Computed values

* NbP$_{2}$ (C2/m, #12): PET-OMAD-S (machine-learned potential) volume 15.6 Å^3/atom
* Y$_{2}$IrSi$_{3}$ (P6$_{3}$/mmc, #194): r2SCAN plasma frequency 2.67 eV, root mean square (RMS) electron velocity on the Fermi surface 4.70 ×10⁵ m/s, ρ$_{0λ}$ product 35.3 ×10⁻¹⁶ Ω m², smallest intraband plasma frequency 2.57 eV, maximum plasma energy ħω_p 2.71 eV, product of resistivity and electron mean free path along the most favourable axis 33.7 ×10⁻¹⁶ Ω m²